Computed values

## tetragonal Pt₃NiSc₂Si₄ (P4̄m2, #115)
DFT (r2SCAN) results
volume: 15.6 Å3/atom

## orthorhombic Al₅TaTi₂ (Pmm2, #25)
DFT (r2SCAN) results
λ: 0.274
electron mean free path at room temperature: 9.253 nm

## monoclinic PbSnAu₄Sb₄ (C2/m, #12)
DFT-PBEsol results
volume: 24.0 Å3/atom

## K3Y2SbTe6 (C2/m)
hybrid DFT (HSE06) results
calculated lowest direct bandgap: 2.57 eV
calculated band gap in the presence of spin-orbit coupling: 2.31 eV
calculated minimum direct band gap with spin-orbit coupling: 2.38 eV

## orthorhombic Ni₂CoNbSi₅ (Imm2, #44)
DFT-PBEsol results
volume: 13.6 Å3/atom

## Ca3MgSe4 (P4/mmm), electrons
r2SCAN + SOC results
maximum power factor divided by relaxation time at room temperature: 5.1 ×10¹⁰ W/(m K² s)
maximum power factor divided by relaxation time at 600 K: 17 ×10¹⁰ W/(m K² s)
maximum power factor divided by relaxation time at 900 K: 33 ×10¹⁰ W/(m K² s)

## tetragonal Zn₄CoBa₂ (I4/mmm, #139)
DFT (r2SCAN) results
volume: 27.3 Å3/atom

## trigonal NiGeIrO₆ (P3̄1c, #163)
r2SCAN+U results
magnitude of the Ni spin magnetic moment with spin-orbit coupling: 1.70 μ_B
magnitude of the Ir spin magnetic moment with spin-orbit coupling: 0.89 μ_B
magnitude of the O spin magnetic moment with spin-orbit coupling: 0.14 μ_B

## trigonal Zr₂HfC₃ (P3̄m1, #164)
PBEsol + SOC results
free-carrier plasma frequency: 3.2 eV
root-mean-square Fermi velocity: 0.63 ×10⁶ m/s
ω_log: 42 meV
root-mean-square phonon energy ħω_2 weighted by electron–phonon coupling: 52 meV
product λ⟨ω²⟩ of electron-phonon coupling strength and mean-square phonon energy: 430 meV²
phonon energy at which the cumulative electron-phonon coupling λ(ω) reaches half its total: 58 meV

## defect chalcopyrite mercury gallium sulfide (I4̄, #82)
r2SCANh results
ε(0): 10.7

## tetragonal Mo₂CdCaO₈ (I4̄, #82)
DFT-PBEsol results
electron band mass: 1.11 m₀

## CsCd4Sb3 (P4/mmm)
r2SCAN+rVV10 results
solar energy absorption of an opaque layer: 57 %
visible light transmittance of a 10 nm film: 21 %
hyperbolic window width: 0.00 eV
average interband dielectric loss factor ε″ over the 800–2500 nm band: 1.5

## tetragonal SnPd₂Tb₂ (P4/mbm, #127)
DFT (r2SCAN) results
Tb 5d PDOS at E_F (states/eV/Tb atom): 0.68
Pd 4d PDOS at E_F (states/eV/Pd atom): 0.13
Sn 5s PDOS at E_F (states/eV/Sn atom): 0.034
Sn 5p PDOS at E_F (states/eV/Sn atom): 0.40

## ScCoC2 (P4/nmm)
DFT (r2SCAN) results
interband imaginary permittivity ε″ at 0.5 eV: 27
interband imaginary permittivity ε″ at 0.75 eV: 41
interband imaginary permittivity ε″ at 1 eV: 30
interband imaginary permittivity ε″ at 1.25 eV: 32
interband imaginary permittivity ε″ at 1.5 eV: 29
interband imaginary permittivity ε″ at 2 eV: 18

## Pd5Hf (Cmmm)
DFT (LDA) results
electronic density of states near the Fermi level (within about 0.2 eV): 0.457 states/eV per atom

## Ca3Ag2Au4 (C2/m)
DFT (r2SCAN) results
nearest-neighbour Ag–Au distance: 2.71 Å
nearest-neighbour Ca–Au distance: 3.08 Å

## monoclinic lead(II) titanate (P2/c, #13)
hybrid DFT (HSE06) results
calculated band gap: 3.90 eV

## Mg2Co3P (P63/mmc)
DFT (r2SCAN) results
mean atoms-in-molecules (AIM) basin volume for Mg: 5.4 Å³
mean atoms-in-molecules (AIM) basin volume for Co: 16.0 Å³
mean atoms-in-molecules (AIM) basin volume for P: 18.9 Å³

## Nb2Ir2InSb (I-42d), at 600 K
DFT (r2SCAN) results
lattice thermal conductivity κ_L in the a direction: 7.5 W/m·K
κ_ph ∥ b: 7.5 W/m·K
c-axis lattice thermal conductivity: 7.2 W/m·K

## Zr2Ni17 (R-3m)
DFT (r2SCAN) results
net spin moment: 0.38 μB/atom

## orthorhombic Sr₃BaSi₂ (Pmc2₁, #26)
HSE06 + SOC results
intrinsic electrical conductivity in the c direction divided by the relaxation time at room temperature: 1.3e-05 ×10¹⁸ per Ω m s
intrinsic electrical conductivity in the c direction divided by the relaxation time at 600 K: 0.0089 ×10¹⁸ per Ω m s
intrinsic electrical conductivity in the c direction divided by the relaxation time at 900 K: 0.11 ×10¹⁸ per Ω m s

## triclinic ZnNaHP₂O₇ (P1̄, #2)
DFT (r2SCAN) results
Na rms displacement from equilibrium along a, ⟨u_a²⟩^(1/2), at 298 K: 0.168 Å
RMS atomic displacement (Na, b axis, 298 K): 0.153 Å
u_rms,∥c(Na, 298 K): 0.122 Å
Zn rms displacement from equilibrium along a, ⟨u_a²⟩^(1/2), at 298 K: 0.091 Å
RMS atomic displacement (Zn, b axis, 298 K): 0.086 Å
u_rms,∥c(Zn, 298 K): 0.101 Å

## orthorhombic barium carbonate (Pmmn, #59), S_O defect, 4e (0.25, 0.55, 0.63)
r2SCAN with HSE06 band edges results
remark: further charges may be stable
number of unpaired electrons in the +1 charge state: 1
number of unpaired electrons in the 0 charge state: 0.00

## AlAs₀.₈₇₅P₀.₁₂₅–Al₀.₃₁₂₅Ga₀.₆₈₇₅As heterointerface grown on GaAs(001)
HSE06 + SOC results
CBO (Al₀.₃₁₂₅Ga₀.₆₈₇₅As − AlAs₀.₈₇₅P₀.₁₂₅): 0.201 eV
VBO (AlAs₀.₈₇₅P₀.₁₂₅ − Al₀.₃₁₂₅Ga₀.₆₈₇₅As): -0.457 eV
calculated E_g(AlAs₀.₈₇₅P₀.₁₂₅): 1.974 eV
calculated E_g(Al₀.₃₁₂₅Ga₀.₆₈₇₅As): 1.718 eV

## monoclinic IrLa₄O₇ (C2/m, #12)
DFT (r2SCAN) results
calculated band gap: 0.00 eV

## theta-Al2O3 (C2/m), Hf on Al's site next to N on O's site
hybrid DFT (HSE06) results
complex binding energy for (Hf_Al–N_O)•• formed from Hf_Al• + N_O• (positive = bound): -0.67 eV
complex binding energy for (Hf_Al–N_O)• formed from Hf_Al• + N_O× (positive = bound): -0.16 eV
complex binding energy for (Hf_Al–N_O)× formed from Hf_Al• + N_O′ (positive = bound): 0.96 eV
complex binding energy for (Hf_Al–N_O)′ formed from Hf_Al× + N_O′ (positive = bound): 0.45 eV
complex binding energy for (Hf_Al–N_O)′′ formed from Hf_Al′ + N_O′ (positive = bound): -0.02 eV

## hexagonal delafossite copper scandium oxide
DFT (r2SCAN) results
convex hull distance ΔE_hull: 12 meV/atom
cohesive energy of the solid: 5.99 eV/atom
theoretical density: 4.59 g/cc

## tetragonal AlPtRhTi (I4̄m2, #119)
PET-OMat-S (machine-learned potential) results
elastic modulus C44: 75.71 GPa
ν_H: 0.338
longitudinal wave velocity of the polycrystalline aggregate: 5.145 km/s
polycrystalline shear wave velocity: 2.546 km/s
Debye temperature Θ_D from the average sound velocity: 346.8 K

## NiPdSe4 (P2/m)
r2SCAN+rVV10 results
nearest-neighbour Ni–Se distance: 2.39 Å
nearest-neighbour Pd–Se distance: 2.51 Å

## orthorhombic BiIn₅Ca₆ (Cmmm, #65)
DFT (r2SCAN) results
interband imaginary permittivity ε″ at 3 eV: 8.2
interband imaginary permittivity ε″ at 5 eV: 5.3

## monoclinic K₅SbO₅ (C2, #5)
DFT (r2SCAN) results
O 2p electron count per atom (filled states): 5.2
band center ε_2p − E_VBM of occupied O states: -1.40 eV

## LaNdS2F2 (P4mm)
DFT (r2SCAN) results
remark: 4f levels left out
convex hull distance ΔE_hull: 6 meV/atom
theoretical density: 5.75 g/cc